DFT results

amorphous Ge16Te84 by r2SCAN with HSE06's shift (remark: a learned potential made the glass) → n at 1550 nm 4.451
amorphous As35Sb30Se35 by r2SCAN with HSE06's shift (remark: a learned potential made the glass) → n at 1550 nm 4.175
amorphous Si14Ge5Te45Se36 by r2SCAN with HSE06's shift (remark: a learned potential made the glass) → n at 1550 nm 3.262
amorphous Ge41S22Te19Se18 by r2SCAN with HSE06's shift (remark: a learned potential made the glass) → n at 1550 nm 3.312
amorphous As24Se39Te37 by r2SCAN with HSE06's shift (remark: a learned potential made the glass) → n at 1550 nm 3.510
amorphous Ge38Sb30S26Te6 by r2SCAN with HSE06's shift (remark: a learned potential made the glass) → n at 1550 nm 4.595
amorphous As20Sb11Te69 by r2SCAN with HSE06's shift (remark: a learned potential made the glass) → n at 1550 nm 4.820
amorphous Si18S51Se31 by r2SCAN with HSE06's shift (remark: a learned potential made the glass) → n at 1550 nm 2.044
amorphous Sb59Se31Te10 by r2SCAN with HSE06's shift (remark: a learned potential made the glass) → n at 1550 nm 4.870
amorphous Sb12Ge11As6Te71 by r2SCAN with HSE06's shift (remark: a learned potential made the glass) → n at 1550 nm 4.959
amorphous Ge14P9Te50S27 by r2SCAN with HSE06's shift (remark: a learned potential made the glass) → n at 1550 nm 3.411
amorphous Si46Se54 by r2SCAN with HSE06's shift (remark: a learned potential made the glass) → n at 1550 nm 2.411
amorphous As29Ge15Se56 by r2SCAN with HSE06's shift (remark: a learned potential made the glass) → n at 1550 nm 2.694
amorphous Ge30S35Se35 by r2SCAN with HSE06's shift (remark: a learned potential made the glass) → n at 1550 nm 2.205
amorphous Si18Se82 by r2SCAN with HSE06's shift (remark: a learned potential made the glass) → n at 1550 nm 2.333